Simulation summary

compound & symmetry & system & theory & remark & result \\
\hline
triclinic Ca2FeTeO6 & P-1 & - & r²SCAN+U & - & effective mass of electrons at an angle of 17° to the crystallographic c axis 0.44 m₀; conduction-band effective mass at 22° from [011] 0.51 m₀; electron effective mass at 18° from the a axis 0.63 m₀ \\
monoclinic NaTlZn2Br6 & C2/c & - & r²SCAN+rVV10 & - & calculated VBM–CBM gap 3.7 eV \\
orthorhombic Y4InSn3 & Pmm2 & - & r2SCAN meta-GGA & - & shear modulus G 38.7 GPa; Young's modulus 97.5 GPa; lateral contraction ratio ν 0.26; volumetric mass density 6.19 g/cm3; modulus of hydrostatic compression 68.2 GPa; universal anisotropy index A^U 1.3 \\
monoclinic MnSn3Br6Cl2 & C2/m & - & r²SCAN+U+rVV10 & - & VBM-referenced center of mass of the occupied Br 4p partial DOS -2.66 eV; occupation n_3p per Cl atom 5.4; VBM-referenced center of mass of the occupied Cl 3p partial DOS -3.11 eV \\
Mo0.95Mn0.05Te2 & P6_3/mmc & randomly substituted solid solution & r²SCAN+rVV10 & - & average magnitude of the local Mo spin moment (atomic spheres) 0.08 μB; average magnitude of the local Mn spin moment (atomic spheres) 3.05 μB \\
monoclinic RbKPdBr3Cl & Pm & - & HSE06 hybrid DFT & - & volumetric mass density 3.355 g/cm3; average nearest-neighbor distance ⟨dNN⟩ 2.673 Å; lattice constant a 7.406 Å; cell length b 4.433 Å; lattice parameter c 7.637 Å; lattice parameter β (conventional cell) 92.55 ° \\
tetragonal MgAg2SiS4 & I-42m & under 1 GPa & SCAN+rVV10 & - & calculated VBM–CBM gap 2.0 eV \\
LuO(OH) & P21/m & - & r2SCAN meta-GGA & - & net magnetic moment μ 0.0 μB/atom \\
monoclinic MnH2Br6 & C2/c & - & r²SCAN+U+rVV10 & - & E_hull 114 meV per atom; volumetric mass density 3.87 g/cm3 \\
tetragonal TiTaRhPt & I-4m2 & - & r2SCAN meta-GGA & - & average Bader volume of Ti 9.5 Å^3; average Bader volume of Ta 13.8 Å^3; average Bader volume of Rh 18.0 Å^3; average Bader volume of Pt 20.7 Å^3 \\
BSiGeP & Cc & - & DFT (PBEsol) & - & formation energy per atom -0.1 eV atom⁻¹ \\
MgSnAsP & Cc & - & r²SCAN+rVV10 & without LO-TO splitting & top zone-centre optical mode 357 cm^-1 \\
monoclinic C11H10ClNO3 & P2_1 & - & r²SCAN+rVV10 & - & average Bader volume of C 9.5 Å^3; average Bader volume of H 5.1 Å^3; average Bader volume of O 17.1 Å^3; average Bader volume of N 12.6 Å^3; average Bader volume of Cl 29.6 Å^3 \\
triclinic CaZrGeO5 & P-1 & Sb at the Ge position & r²SCAN with HSE06 band edges & - & PL band width W(300 K) for hole capture by the -1 state 0.77 eV \\
rhombohedral Sc6IrO12 & R-3 & - & r²SCAN and HSE06 & - & high-frequency dielectric constant ε∞ 5.24; ionic dielectric constant 19.1; refractive index (RI) 2.29; birefringence δ 0.061; sub-bandgap reflectance 0.154; electronic polarizability volume 30.0 Å³ per formula unit \\
monoclinic Tl2AcSbTe4 & P2/m & - & r²SCAN+rVV10 & - & D(EF) with spin-orbit interaction 0.003 per eV per atom \\